RhPtAl₂ (P4/mmm, tetragonal) / PET-OMat-S (machine-learned potential) / volume of the unit cell (Z = 1): 56.59 Å³
CuFeF₆ (R32, rhombohedral) / GGA-PBE / unit-cell volume (hexagonal axes, Z = 6): 640.8 Å³ / volume per atom: 13.35 Å³
CrTe (P6₃/mmc, hexagonal) / r²SCAN / cell volume V (Z = 4): 189.4 Å³
KAlSe₂ (C2/c, monoclinic) / PBEsol+D3(BJ) / volume of the conventional unit cell (16 atoms): 434.0 Å³
Au₃Ag₄In₅ (Cm, monoclinic) / GGA-PBEsol / unit cell volume: 471.7 Å³ / number of formula units Z: 2 / volume per atom: 19.65 Å³
Pr₃VO₇ (P6₃, hexagonal) / r²SCAN / cell volume V: 318.3 Å³ / number of formula units Z: 2 / volume per atom: 14.47 Å³
chalcopyrite CuGaTe₂ / HSE / unit cell volume (Z = 4): 442.4 Å³
DyCuNiGe₂ (I4̄m2, tetragonal) / GGA-PBEsol / unit-cell volume (Z = 2): 160.3 Å³ / volume per atom: 16.03 Å³
HfP2O7 (P21/c) / r²SCAN / unit-cell volume: 571.6 Å³ / number of formula units Z: 4 / volume per atom: 14.29 Å³
D024 HfPd₃ / RPBE / conventional cell volume: 265.1 Å³ / number of formula units Z: 4
Fe₂AlSi (Fm3̄m, cubic) / r²SCAN / cell volume: 170.9 Å³ / number of atoms in the cell: 16
Rb2BaThSe4 (P2/m) / GGA-PBEsol / cell volume: 276.4 Å³ / number of atoms in the cell: 8